## A15 V3As (space group Pm-3n)
PBEsol+DMFT results
γel: 5.276 mJ/(mol K²)

## MAX-phase InZr2N, element: In
r2SCAN, harmonic, at constant volume results
Cv (r2SCAN, harmonic, T = 298 K): 87.2 J/(mol K)